Computed values

In6O12W (R-3, rhombohedral), temperature: 300 | DFT-r2SCAN | phonon thermal conductivity κph in the direction where it is highest, from the Boltzmann equation with r2SCAN at 300 K: 4.01 W m-1 K-1 | directionally averaged lattice thermal conductivity κl at 300 K for a monoisotopic composition (Peierls–Boltzmann equation, r2SCAN): 3.40 W m-1 K-1 | four-phonon scattering fraction for heat-carrying modes at 300 K from the Boltzmann transport equation with r2SCAN: 7.0 % | phonon mean free path at which the normalized cumulative κL reaches 0.5 (BTE with r2SCAN, T = 300 K): 39.7 nm | r2SCAN phonon thermal conductivity in the a direction at 300 K from Boltzmann transport theory: 3.10 W m-1 K-1 | κ_lat,b (300 K, BTE, r2SCAN): 3.10 W m-1 K-1
Ca4HfN4 (P-1, triclinic) | DFT-r2SCAN | phonon thermal conductivity κph in the direction where it is highest, from the Boltzmann equation with r2SCAN at 300 K: 7.71 W m-1 K-1
inverse spinel Mg2SnO4 (Imma) | DFT-r2SCAN | phonon thermal conductivity κph in the direction where it is highest, from the Boltzmann equation with r2SCAN at 300 K: 29.16 W m-1 K-1
HfO4Sn (P-42_1m, tetragonal) | DFT-r2SCAN | phonon thermal conductivity κph in the direction where it is highest, from the Boltzmann equation with r2SCAN at 300 K: 25.51 W m-1 K-1